Computed values

crystal  space group  case  method  Seebeck coefficient at 600 K (doping 1e+18 per cm³) [μV/K]  Seebeck coefficient at 600 K (doping 1e+19 per cm³) [μV/K]  Seebeck coefficient at 600 K (doping 1e+20 per cm³) [μV/K]  Seebeck coefficient at 600 K (doping 1e+21 per cm³) [μV/K]
rock-salt BaSe  -  holes  HSE06 with spin–orbit coupling  647  450  263  132
PX-phase PbTiO3  -  holes  r2SCAN with spin–orbit coupling  701  504  315  168
monoclinic LaP2  Cc  holes  HSE06 with spin–orbit coupling  577  381  200  73
ZnCrO4  Cmcm  holes  HSE06 with spin–orbit coupling  650  452  263  132